DFT results

Li2Pt3B in P4332 by DFT (PBEsol) → cell volume V 308.4 Å³, number of formula units Z 4
CaPtGaAl2 in I4mm by r2SCAN meta-GGA → unit cell volume (10 atoms) 192.0 Å³